Crystal, Symmetry, Method, Computed minimum direct band gap [eV], Median optical transition energy [eV]
AgRbK2Cl4, P2/m, DD-RSH-CAM, 6.973, 14.27